Calculated properties

BiZnAu₄La₂ (P-3m1)
functional: r2SCAN
distance to the convex hull: 68 meV per atom
E_coh per atom: 3.90 eV atom⁻¹
DOS at the Fermi level: 0.37 per eV per atom
band value of the electronic specific heat coefficient: 7.04 mJ/(mol K²)
density: 11.57 g cm⁻³
ΔE_f with SOC: -0.732 eV atom⁻¹

PdCo₄Ta (F-43m)
functional: r2SCAN
distance to the convex hull: 30 meV per atom
E_coh per atom: 5.28 eV atom⁻¹
DOS at the Fermi level: 1.08 per eV per atom
band value of the electronic specific heat coefficient: 15.30 mJ/(mol K²)
density: 11.6 g cm⁻³
ΔE_f with SOC: -0.123 eV atom⁻¹

CuNi₂Hf₃ (Cmmm)
functional: r2SCAN
distance to the convex hull: 106 meV per atom
E_coh per atom: 5.67 eV atom⁻¹
DOS at the Fermi level: 0.89 per eV per atom
band value of the electronic specific heat coefficient: 12.54 mJ/(mol K²)
density: 12.36 g cm⁻³
ΔE_f with SOC: -0.294 eV atom⁻¹

CrPdF₆ (P-1)
functional: r²SCAN+U
isochoric heat capacity C_V at T = 50 K: 24.0 J/(mol K)
isochoric heat capacity C_V at T = 100 K: 71.2 J/(mol K)
isochoric heat capacity C_V at T = 200 K: 134.4 J/(mol K)
isochoric heat capacity C_V at T = 298 K: 163.2 J/(mol K)
isochoric heat capacity C_V at T = 600 K: 188.8 J/(mol K)
isochoric heat capacity C_V at T = 1000 K: 196.0 J/(mol K)